Compound, Space group, Theory, Formation energy [eV per atom], experiment
tetragonal LaRuAl, "P4/nmm, no. 129", DFT-r2SCAN, -0.5, -
alpha-SrBr2, -, DFT-r2SCAN, -2.4, formation enthalpy -717.6 kJ/mol (298 K)